Simulation summary

r2SCAN meta-GGA predicts that Al5C3N in No. 186 has a unit cell volume of 203.2 Å³, a number of atoms in the cell of 18 and a volume per atom of 11.29 Å³. MACE-MPA-0 (machine-learned potential) predicts that tantalum carbide (TaC) in No. 194 has a cell volume V of 46.50 Å³ and a number of atoms in the cell of 4. GGA-PBEsol predicts that VTa2Si2C5 in No. 156 has a cell volume of 118.4 Å³ and a number of formula units Z of 1. r2SCAN+rVV10 gives RhNi2Mg3 in P4/mmm a unit cell volume of 83.55 Å³, a number of atoms in the cell of 6 and a volume per atom of 13.93 Å³. r2SCAN meta-GGA predicts that Mn3IrCu4 in R-3m has a cell volume V (hexagonal axes) of 309.6 Å³ and a number of atoms in the cell of 24. MACE-MPA-0 (machine-learned potential) predicts that ordered Mg0.4Zn0.6Te in No. 160 has a unit cell volume (hexagonal axes, 30 atoms) of 951.1 Å³. r2SCAN meta-GGA gives Ti2WGa2 in P4/mbm a cell volume of 155.5 Å³ and a number of formula units Z of 2. GGA-PBE predicts that double perovskite OsLa2NaO6 has a unit cell volume (Z = 2) of 276.4 Å³. TPSS gives CaCs2H4 in No. 139 a cell volume of 326.5 Å³ and a number of atoms in the cell of 14. GGA-PBEsol gives ZnTeO4 in No. 83 a cell volume of 336.7 Å³ and a number of formula units Z of 4. r2SCAN+D3(BJ)-ATM gives NbRhAl2 in P4/mmm a volume of the unit cell (Z = 1) of 59.12 Å³. HSE06 hybrid DFT predicts that antifluorite Rb2O in Fm-3m has a cell volume V of 312.3 Å³, a number of atoms in the cell of 12 and a volume per atom of 26.03 Å³. GGA-PBEsol gives NaLiTe2 in P63/mmc a conventional cell volume of 219.0 Å³, a number of formula units Z of 2 and a volume per atom of 27.37 Å³. r2SCAN meta-GGA predicts that ordered In0.8Ga0.2P0.2Sb0.8 in No. 160 has a unit cell volume (hexagonal axes) of 959.5 Å³ and a number of atoms in the cell of 30. SevenNet-0 (machine-learned potential) predicts that Fe2MnCrZr2 in No. 12 has a unit cell volume (12 atoms) of 175.4 Å³ and a volume per atom of 14.62 Å³. r2SCAN meta-GGA gives Pt8PTe7 in No. 8 a unit cell volume of 748.2 Å³ and a number of formula units Z of 2. r2SCAN meta-GGA gives HfNb3C2P2 in P3m1 a unit cell volume (8 atoms) of 111.7 Å³. r2SCAN meta-GGA gives Zr2Co3Al in P-3m1 a volume of the conventional unit cell of 88.80 Å³ and a number of formula units Z of 1. MACE-MPA-0 (machine-learned potential) gives InCuPCl in No. 24 a conventional cell volume (16 atoms) of 400.7 Å³. r2SCAN+rVV10 gives PrKSiSe4 in No. 4 a unit-cell volume of 398.9 Å³ and a number of formula units Z of 2. SevenNet-0 (machine-learned potential) gives indium oxide (In2O3) in No. 12 a cell volume (Z = 6) of 383.7 Å³. r2SCAN+rVV10 gives KTa2Te4 in C2/m a conventional cell volume (14 atoms) of 412.7 Å³. r2SCAN meta-GGA gives SnMgKRbS4 in No. 23 a cell volume V (Z = 2) of 418.6 Å³. r2SCAN meta-GGA gives BaAg2Sb2 in I4/mmm a cell volume V (Z = 2) of 277.6 Å³. r2SCAN meta-GGA gives GaIrLi in No. 194 a unit cell volume (Z = 2) of 76.74 Å³. PET-OMat-S (machine-learned potential) gives spinel magnesium indium oxide a unit-cell volume (Z = 8) of 742.7 Å³. r2SCAN-L gives YGeBi in No. 63 a conventional cell volume of 307.3 Å³, a number of atoms in the cell of 12 and a volume per atom of 25.61 Å³. GGA-PBEsol predicts that NbV2Si6 in C222 has a unit cell volume of 236.7 Å³, a number of formula units Z of 2 and a volume per atom of 13.15 Å³. r2SCAN meta-GGA gives InMn3Cs3AsF9 in No. 21 a unit cell volume (Z = 4) of 1199 Å³ and a volume per atom of 17.63 Å³. DFT-LDA gives SnNaI3 in No. 36 a conventional cell volume of 721.5 Å³, a number of formula units Z of 4 and a volume per atom of 36.07 Å³. r2SCAN meta-GGA predicts that Ge4CO6 in No. 216 has a unit-cell volume of 664.0 Å³, a number of atoms in the cell of 44 and a volume per atom of 15.09 Å³. rev-vdW-DF2 predicts that chromium diselenide (CrSe2) in No. 164 has a volume of the conventional unit cell of 59.58 Å³ and a number of formula units Z of 1.